[PBEsol] SiGe (P-4m2): volume of the unit cell = 171.6 Å³, number of formula units Z = 4, volume per atom = 21.45 Å³
[PBEsol] KHg4Bi2As (P4/mmm): volume of the unit cell (Z = 1) = 235.3 Å³, volume per atom = 29.42 Å³
[r2SCAN+rVV10] NaPPdSe₄ (I4/mcm): volume of the unit cell (Z = 4) = 728.0 Å³, volume per atom = 26.00 Å³
[EAM (force field)] Mo₇Ti (Cmmm): conventional cell volume = 253.3 Å³, number of atoms in the cell = 16
[HSEsol] SmBi2TiNbO9 (P21): unit-cell volume = 357.3 Å³, number of atoms in the cell = 28
[LDA] MoNb₂Ru (Pmmm): cell volume V = 61.79 Å³, number of formula units Z = 1
[r²SCAN] BeSe (P6₃/mmc): conventional cell volume (Z = 2) = 59.36 Å³, volume per atom = 14.84 Å³
[r²SCAN] Pt2Cu4Al9 (P-3m1): unit-cell volume = 227.0 Å³, number of formula units Z = 1
[PET-MAD-S 1.6 (machine-learned potential)] Ti2HfCN2 (Imm2): cell volume V = 126.6 Å³, number of atoms in the cell = 12, volume per atom = 10.55 Å³
[PBEsol] HfO₈Ti₃ (Cmmm): cell volume V = 260.8 Å³, number of atoms in the cell = 24, volume per atom = 10.87 Å³
[MACE-MPA-0 (machine-learned potential)] calcite-type NNaO₃: conventional cell volume (hexagonal axes) = 398.6 Å³, number of atoms in the cell = 30
[HSE06] AlMg₂O₆Ta (R3): unit cell volume (hexagonal axes) = 300.6 Å³, number of atoms in the cell = 30
[r²SCAN] Nb2W3 (I4/mmm): volume of the conventional unit cell (Z = 2) = 166.3 Å³
[r²SCAN] CoLa₄Rh (C2/m): cell volume V = 371.6 Å³, number of atoms in the cell = 12
[LAK] NiAs-type PtSb (P63/mmc): unit cell volume (Z = 2) = 87.55 Å³
[r²SCAN] beta-AgMgSb (P4/nmm): cell volume V = 133.2 Å³, number of atoms in the cell = 6
[PBEsol] HfO₄V (P4̄m2): conventional cell volume (6 atoms) = 60.21 Å³, volume per atom = 10.04 Å³
[HSE06] AlMgNiRu (F4̄3m): unit cell volume (Z = 4) = 209.4 Å³
[r2SCAN+rVV10] antiperovskite Ba₃OSn (Pm3̄m): unit cell volume (Z = 1) = 160.7 Å³, volume per atom = 32.13 Å³
[PET-OMAD-S (machine-learned potential)] CsO₃RbSn₂ (R3̄m): unit-cell volume (hexagonal axes, 21 atoms) = 511.3 Å³, volume per atom = 24.35 Å³
[r²SCAN] KYHf2O6 (Amm2): cell volume V (20 atoms) = 272.8 Å³
[optB88-vdW] BrSbSr₂ (I4₁/amd): volume of the conventional unit cell = 585.1 Å³, number of atoms in the cell = 16, volume per atom = 36.57 Å³
[r²SCAN] Al₄Pd₃PtSr₂ (P4̄m2): unit cell volume (10 atoms) = 199.9 Å³
[HSE06] HgS₃Zn₂ (Imm2): conventional cell volume = 261.1 Å³, number of atoms in the cell = 12